Simulation summary

| Compound | Space group | System | Functional | Remark | Result |
|---|---|---|---|---|---|
| fluorite-type barium difluoride | - | point defect O_F | r2SCAN with HSE06 band edges | - | luminescence band width at 300 K for capture of a hole by the defect with charge -1 0.64 eV |
| sodium aluminum bromide (NaAlBr4) | Pnma, No. 62 | - | r2SCAN+SOC | - | valence-band spin splitting 0.00 meV; linear-in-k valence-band spin-splitting parameter 0.00 eV Å; magnitude of the conduction-band spin splitting 0.00 meV; linear spin-splitting coefficient of the conduction band 0.00 eV Å |
| LaMn5Ge3 | Cmcm | - | r²SCAN | - | ΔEf -0.39 eV atom⁻¹ |
| La2IrSi2 | C2/m, No. 12 | - | r²SCAN | - | real part of the dielectric constant at a wavelength of 633 nm 1.5; ε2 at 633 nm 16 |
| YAl3N4 | Cm | at 600 K | r²SCAN | - | cubic anharmonic force as a percentage of the harmonic force at classical thermal displacements 19; % of heat-carrying phonon scattering from 4ph processes 5; percentage contribution of tunneling to thermal conductivity 3 |
| KLi2SnF8 | P-1, No. 2 | - | r²SCAN | - | potassium 3p occupation number per atom 6.0; mean energy of the filled potassium 3p states measured from the valence band edge -9.28 eV; tin 5s occupation number per atom 0.5; mean energy of the filled tin 5s states measured from the valence band edge -5.79 eV; tin 5p occupation number per atom 0.7; mean energy of the filled tin 5p states measured from the valence band edge -3.50 eV |
| lutetium disilicate (Lu2Si2O7) | P-31m, No. 162 | - | r2SCAN0 | - | net magnetic moment μ 0.00 μB/atom |
| Y3SbSe2 | Immm, No. 71 | - | HSE06 | - | calculated band gap 0.00 eV |
| CaLa2S2F4 | I4/mmm | - | r2SCAN+SOC | - | valence-band spin splitting 0.00 meV; linear-in-k valence-band spin-splitting parameter 0.00 eV Å; magnitude of the conduction-band spin splitting 0.00 meV; linear spin-splitting coefficient of the conduction band 0.00 eV Å |
| Li3Fe2(PO4)2F2 | P-1 | - | r2SCAN+U | - | electron effective mass mn* (density of states) 27 m_e; effective density of states at the conduction band edge at 300 K 3.5e+21 cm^-3; separation between the lowest conduction band and the next one of the same spin 0.06 eV; hole DOS mass mdh 25 m_e; effective valence band density of states (300 K) 3.1e+21 cm^-3; energy offset ΔE to the next same-spin valence band 1.08 eV |
| Rb4LiF6 | Cc, No. 9 | - | r²SCAN | - | electric field gradient Vzz at Li 0.21 ×10²¹ V/m²; Li quadrupolar asymmetry parameter ηQ 0.30; magnitude of the Li quadrupole coupling constant 0.207 MHz; highest Li NQR frequency 0.105 MHz |
| wurtz-stannite AgCd2GaS4 | - | - | vdW-DF2 | - | ΔEf -0.64 eV atom⁻¹ |
| Sc3O | P6322, No. 182 | - | r²SCAN | - | ΔEf -1.59 eV atom⁻¹ |
| ordered CuGa0.5Al0.5S2 | I-4, No. 82 | under uniaxial strain of -3% in the [110] direction | GGA-PBEsol | - | average electron effective mass 0.18 m_e |
| Gd0.75Lu0.25TaO4 | P2/c, No. 13 | substitutionally disordered alloy | r²SCAN | - | mixing energy per atom (ΔE_mix) 2.4 meV/atom; solid-solution interaction parameter W 0.075 eV per shared site; net spin moment ms 0.00 μB/atom; ρ 9.05 g/cc; relative volume deviation from Vegard's law 0.0 % |
| Cs2PuBr4Cl2 | C2/m, No. 12 | - | r2SCAN+rVV10 | - | average electron effective mass 39.00 m_e |
| ordered ScSn0.5Si0.5Se3 | P-1, No. 2 | - | r2SCAN+rVV10 | - | ΔEf -1.13 eV atom⁻¹ |
| zirconium(IV) oxide (ZrO2) | P42/nmc, No. 137 | point defect Si_O | r2SCAN with HSE06 band edges | further charges may be stable | trap level Et − Ev (4+/2−) 4.53 eV; trap depth Ec − Et (4+/2−) 1.18 eV |
| LaRhSn2 | Cmcm | dilute Cu solute | r²SCAN | it replaces Rh | heat of solution ΔH_sol at the solubility limit -0.07 eV; relaxation volume ΔV_rel -2.0 Å³ per solute atom |
| Cr3AlB4 | Pmmm, No. 47 | - | r²SCAN | - | small-sphere absorption in water over the 400–700 nm range 13 μm²/μm³; small-sphere absorption in water over the 700–1350 nm range 4.6 μm²/μm³ |
| stannite-type Cu2CdSnTe4 | - | holes | r2SCAN+SOC | The undoped crystal's own electrons and holes change the coefficient by 10 μV/K or more up to 10¹⁹ per cm³ at 300 K, up to 10²⁰ at 600 K and up to 10²⁰ at 900 K, and the second set's often at heavier doping and lower temperature too. Those values, of which some even have their sign reversed, hang on the gap, and on giving electrons and holes the same relaxation time. r2SCAN usually makes a gap too narrow. HSE06 gives these bands a gap of 0.51 eV | thermopower S with 1e+18 carriers/cm³ at 300 K -42 μV/K; thermopower S with 1e+19 carriers/cm³ at 300 K 168 μV/K; thermopower S with 1e+20 carriers/cm³ at 300 K 92 μV/K; thermopower S with 1e+21 carriers/cm³ at 300 K 33 μV/K |
| chalcopyrite MgSiP2 | I-42d | Al on Mg's site, in the growth that favours it most | r2SCAN with HSE06 band edges | further charges may be stable | midgap formation energy 0.04 eV |
| ordered Cs0.5K0.5CuI2 | I222, No. 23 | - | r2SCAN+rVV10 | - | c-axis hole effective mass 5.1 m_e; hole effective mass along the b axis 7.7 m_e; hole mass along the a-axis 10 m_e |
| Hf2TaRu5Si2 | P4/mbm | - | r²SCAN | - | Bader partial charge averaged over Hf sites 1.80 e; Bader partial charge averaged over Ta sites 1.31 e; Bader partial charge averaged over Ru sites -1.20 e; Bader partial charge averaged over Si sites 0.54 e |
| Co3Mn3Ti2O16 | Cm, No. 8 | - | HSE06 | - | calculated band gap 2.70 eV |
| anti-Ruddlesden–Popper Ca4Bi2O | - | - | r2SCAN+rVV10 | - | vibrational free energy at 50 K 29 meV/atom; vibrational free energy at 100 K 24 meV/atom; vibrational free energy at 200 K 2 meV/atom; vibrational free energy at 298 K -30 meV/atom; vibrational free energy at 600 K -173 meV/atom; vibrational free energy at 1000 K -422 meV/atom |
| Li3SbSe2S2 | Fmm2, No. 42 | - | GGA-PBEsol | - | average high-frequency dielectric constant 5.405; static refractive index n(0) averaged over directions 2.325 |
| Lu(SeO3)F | P21/m | Hf on Lu's site, in the growth that favours it most | r2SCAN with HSE06 band edges | - | energy of formation for net charge -1 with the electron chemical potential at the VBM 5.49 eV |
| Cu9Co2Sb | P-3m1, No. 164 | - | r²SCAN | not the ground state | volume 12.5 Å3/atom |
| CaBi2ZrO6 | R3, No. 146 | - | r²SCAN | - | electron Fröhlich coupling constant 2.55; polaron binding energy for electrons 151 meV; conduction-band polaron mass 1.6 m_e; mean LO phonon frequency ωLO 57 meV |
| Rb2PtC2 | P-3m1, No. 164 | with the lattice vectors of Cs2PtC2 | HSE06 | - | calculated band gap 1.65 eV |
| chalcopyrite BeGeAs2 | - | (101) face | r²SCAN | - | E_surf 0.97 J m⁻² |